Calculated properties

compound & symmetry & functional & result \\
\hline
CCl$_3$F$_3$Ge & C2/m & rVV10 & cell volume V (Z = 4) 676.3 Å³; volume per atom 21.14 Å³ \\
AlLuO3 & P3m1 & PBE & cell volume V 60.96 Å³; number of atoms in the cell 5 \\